Calculated properties

Within r2SCAN + spin-orbit coupling, K4BeAs2 [R-3m] (remark: The undoped crystal's own electrons and holes change the coefficient by 10 μV/K or more up to 10¹⁸ per cm³ at 900 K, and the second set's often at heavier doping and lower temperature too. Those values hang on the gap, and on giving electrons and holes the same relaxation time. r2SCAN usually makes a gap too narrow. HSE06 gives these bands a gap of 1.55 eV; The holes are so heavy that they may hop rather than move in bands, which the calculation assumes) is found to have a undoped conductivity over relaxation time (900 K) of 0.0041 ×10¹⁸ per Ω m s.
HfPdNiAl [P-3m1] was studied in GGA-PBEsol, where its bulk modulus equals 168 GPa.
ScRu3Sn2 [P-3m1] was studied in r²SCAN, where its mean Bader charge (Sc) equals 1.55 e, its mean Bader charge (Ru) equals -0.84 e and its mean Bader charge (Sn) equals 0.49 e.
Ta3Al3Bi4 [P4/mmm] was studied in r2SCAN+rVV10, where its energy of formation equals 0.08 eV/atom.
Within r²SCAN, NbSi2N4 [R3m] is found to have an energy of formation of -1.16 eV/atom.
Within GGA-PBEsol, neutral Va_Rh (site 1 of 3) in Sr3Rh8B6 [Fmmm] (simulation box of 34 atoms) is found to have a density of states within about 0.4 eV of the Fermi level of 0.295 states/eV per atom.
Mo2O2(PO4)(P2O7) [P-1] was studied in r2SCAN+U, where its magnetisation equals 0.042 T.
Within SCAN, Sr2BiTaO6 [C2/m] is found to have a volume of 14.7 Å³/atom.
Tl2HfI6 [R-3] was studied in r2SCAN+rVV10, where its volume equals 39.9 Å³/atom.
Within r²SCAN, YCo2Al3 [Cmcm] is found to have a states at the Fermi level per eV per atom of its element (Y 4d) of 0.65, a states at the Fermi level per eV per atom of its element (Co 3d) of 0.95 and a states at the Fermi level per eV per atom of its element (Al 3p) of 0.25.
Within r²SCAN, La3B2N4 [Immm] is found to have a wavelength (dip in reflectance) of 740 nm and a reflectance (dip in reflectance) of 19 %.
Within r²SCAN, Rh2PtAl [P4/mmm] is found to have a phonon-limited resistivity at 300 K of 12.6 μΩ cm.
Within r²SCAN, La2YAg2 [P2_1/m] is found to have a nearest neighbours (Ag–Ag) of 2.94 Å, a nearest neighbours (Y–Ag) of 2.96 Å and a nearest neighbours (La–Ag) of 3.19 Å.
Within r²SCAN, WNi3 [Pmmn] is found to have a shear modulus of 106 GPa, a Young's modulus of 282 GPa, a Poisson ratio of 0.33, a density of 12.9 g/cm³, a hydrostatic bulk modulus of 273 GPa and a universal anisotropy index of 0.50.
F-43m ZnS(100) on P63mc GaN(11-20) was studied in r2SCAN+rVV10, where its work of separation equals 1.61 J/m², its shortest distance across equals 1.93 Å and its interface dipole equals -0.630 eV.
Ca2GaGeN [P2_1/m] was studied in r2SCAN + spin-orbit coupling (remark: The undoped crystal's own electrons and holes change the coefficient by 10 μV/K or more up to 10¹⁹ per cm³ at 300 K, up to 10¹⁹ at 600 K and up to 10²⁰ at 900 K, and the second set's often at heavier doping and lower temperature too. Those values hang on the gap, and on giving electrons and holes the same relaxation time. r2SCAN usually makes a gap too narrow. HSE06 gives these bands a gap of 0.42 eV), where its undoped conductivity over relaxation time (best conducting, 300 K) equals 1.0 ×10¹⁸ per Ω m s, its undoped conductivity over relaxation time (best conducting, 600 K) equals 7.3 ×10¹⁸ per Ω m s, its undoped conductivity over relaxation time (best conducting, 900 K) equals 18 ×10¹⁸ per Ω m s, its undoped conductivity over relaxation time (second, 300 K) equals 0.19 ×10¹⁸ per Ω m s, its undoped conductivity over relaxation time (second, 600 K) equals 1.3 ×10¹⁸ per Ω m s and its undoped conductivity over relaxation time (second, 900 K) equals 2.8 ×10¹⁸ per Ω m s.
KCd4Sb3 [P4/mmm] was studied in MACE-MPA-0 (machine-learned potential), where its volume equals 31.9 Å³/atom.
Ca3Au4In2Ga2 [P-3m1] was studied in r²SCAN, where its resistivity times mean free path along worst axis equals 18.6 ×10⁻¹⁶ Ω m².
Within HSE, AgIrZn2 [I-4m2] (remark: doubtful: it includes the strain energy of another functional's geometry) is found to have an energy of formation of -0.01 eV/atom.
Within HSE, Sc2IrNi2Pt [P1] is found to have a calculated band gap of 0.00 eV.
Within r2SCAN+D4, Sb10Te3 [R-3m] is found to have a density of 6.46 g/cm³ and a states at Fermi level of 0.07 per eV per atom.
VWIrPt [Pmmm] was studied in vdW-DF-cx, where its density of states within about 0.2 eV of the Fermi level equals 0.534 states/eV per atom and its mean Fermi velocity equals 5.668 10⁵ m/s.
AgCdPS4 [I-4] was studied in HSE, where its calculated band gap equals 3.10 eV.
the AgAlSe2(103) [I-42d]/CuAlTe2(103) [I-42d] interface, coincidence cell 3 was studied in r2SCAN+rVV10, where its work of separation equals 1.35 J/m², its shortest distance across equals 2.42 Å and its interface dipole equals 0.27 eV.
NaGaW2O8 [P2/c] was studied in HSE, where its calculated least direct gap equals 4.86 eV, its density equals 7.00 g/cm³ and its energy above competing phases equals 9 meV/atom.
Within r2SCAN + spin-orbit coupling, p-type carriers in rhombohedral ScF3 [R-3c] (remark: The holes are so heavy that they may hop rather than move in bands, which the calculation assumes) is found to have a Seebeck coefficient at 300 K (doping 1e+18 per cm³) of 838 μV/K, a Seebeck coefficient at 300 K (doping 1e+19 per cm³) of 640 μV/K, a Seebeck coefficient at 300 K (doping 1e+20 per cm³) of 441 μV/K and a Seebeck coefficient at 300 K (doping 1e+21 per cm³) of 244 μV/K.
Within r²SCAN, RbVO2(SO4) [P2_12_12_1] is found to have a mean electron mass of 1.50 m_e.
Within r2SCAN+rVV10, BaCaBi [P4/nmm] is found to have a states at Fermi level with spin-orbit coupling of 0.35 per eV per atom.
CsAsP2Se7 [C2] was studied in r2SCAN+rVV10, where its mean Bader charge (Cs) equals 0.83 e, its mean Bader charge (As) equals 0.70 e, its mean Bader charge (P) equals 0.53 e and its mean Bader charge (Se) equals -0.37 e.
VZr2Se5S [Cm] was studied in HSE06+D3(BJ), where its energy of formation equals -1.32 eV/atom.
BaAu2GeSe2S2 [C2] was studied in r2SCAN+rVV10 and r2SCAN, where its largest longitudinal e equals 0.12 C/m², its largest longitudinal d equals 4.0 pC/N, its size of hydrostatic d equals 1.3 pC/N, its largest longitudinal g equals 37.8 mV m/N, its largest thickness coupling k2 equals 0.3 % and its largest shear thickness coupling k2 equals 1.3 %.
Within r²SCAN, SrPt2Ge2 [I4/mmm] is found to have an interband ε2 (3 eV) of 7.9 and an interband ε2 (5 eV) of 6.2.